DFT results

Within DFT-HSE06, Al3 Co1 Ge2 Sc3 (P-62m, No. 189) (+1.5% biaxial strain in the (10-10) plane, other dimensions held) is found to have a DOS within ~0.2 eV of E_F of 0.213 states/eV per atom, a strain energy of 6.264 meV/atom and a mean biaxial stress (tension positive) of 3.834 GPa. Ag1 Cd1 In1 S3 (Cm, No. 8) was studied in r2SCAN+rVV10 and r2SCAN, where its Fröhlich coupling constant α for electrons equals 0.387, its conduction-band polaron binding energy equals 13 meV, its polaron mass for electrons equals 0.14 m0, its hole Fröhlich coupling constant equals 1.30, its stabilisation energy of the hole polaron equals 45 meV and its effective longitudinal optical phonon frequency equals 33 meV. Within DFT-r2SCAN, B2 Ba2 Ca1 O6 (C2/m, No. 12) is found to have an ε_STH − ε_VBM of 1.91 eV and a hole self-trapping energy of 0.705 eV. Within DFT-HSE06, MoSi2-type Au2Al (+0.8% uniaxial strain along [110]) is found to have an atomic volume of 16.4 Å³ per atom. ordered Cd3SnS2Te1.5Se0.5 (Fmm2, No. 42) was studied in PET-OMat-S (machine-learned potential), where its highest phonon frequency at q = 0 for the cell used in the calculation equals 197.6 cm^-1. C4 F6 O4 Ru1 (P-1, No. 2) was studied in r2SCAN+rVV10, where its Pugh's ductility index (B/G) equals 1.80, its longitudinal sound velocity equals 2.95 km/s, its transverse sound velocity equals 1.67 km/s, its mean sound speed equals 1.85 km/s, its Debye temperature (Θ_D) equals 240 K and its minimum lattice thermal conductivity κ_min equals 0.66 W/(m·K). CH2O2·HF (Pnma) was studied in r2SCAN+rVV10, where its convex hull distance ΔE_hull equals 111 meV/atom, its atomisation energy per atom equals 4.20 eV per atom and its mass per unit volume equals 1.77 g/cm^3. Al2 Ir2 Mn1 Ni2 Ti1 (P-4m2, No. 115) was studied in DFT-r2SCAN, where its average Ti Bader charge equals 1.53 e, its average Mn Bader charge equals 0.77 e, its average Ni Bader charge equals -0.57 e, its average Ir Bader charge equals -2.56 e and its average Al Bader charge equals 1.98 e. Ba2 O8 Sr1 Ta2 (R-3m, No. 166) (on the lattice of Ba2SrV2O8) was studied in DFT-PBEsol, where its electron band mass equals 0.43 m0. Within DFT-r2SCAN, Cd2SnGeP4 (I-4) (at 600 K) is found to have a single-grain lattice thermal conductivity κ_l (a axis, 100 nm grain) of 2.8 W/(m·K), an intragranular κ_lat along the b axis (grain size 100 nm) of 2.8 W/(m·K) and a lattice thermal conductivity along the c axis within a single 100 nm grain of 2.6 W/(m·K). Ge1 O5 Sn1 Sr1 (C2/c, No. 15) was studied in HSE06, on the structure from r2SCANh, of the electrons alone, at long wavelengths, where its n_HSE06 equals 1.816 and its birefringence Δn calculated with HSE06 equals 0.051. Within DFT-r2SCAN, In1 O1 (Pbca, No. 61) is found to have a mass per unit volume of 5.56 g/cm^3, a formation energy with respect to competing phases of 93 meV/atom and an atomisation energy per atom of 4.07 eV per atom. amorphous Ge22As19Se31Te28 was studied in DFT-r2SCAN (remark: a learned potential made the glass), where its static k value equals 13.698. Within DFT-r2SCAN, the neutral Mg_Gd defect in Gd1 Mg3 (Fm-3m, No. 225) (32-atom cell, Mg-rich) (remark: not the ground state) is found to have a formation energy of 0.19 eV. Within DFT-r2SCAN, Cu1 Nb1 Pd1 Ti1 (P4mm, No. 99) is found to have a worst-axis ρ_0λ of 17.9 ×10⁻¹⁶ Ω m². La6 P3 Se2 Te1 (C2/m, No. 12) was studied in r2SCAN+rVV10, where its bare Drude plasma energy equals 3.55 eV, its minimum Drude plasma frequency over polarization directions equals 3.17 eV, its ħω of the lowest plasmon equals 1.50 eV, its transparency window width above the plasmon energy equals 0.53 eV, its solar absorptance of an opaque sample equals 61 % and its visible transmittance T_vis at a film thickness of 10 nm equals 70 %.